Crystal; Functional; Conduction-band offset (top layer minus the bottom layer) [eV]
vertical MoSe2/WSeTe heterostructure of monolayers; r²SCAN+rVV10 with HSE06 band edges; -0.571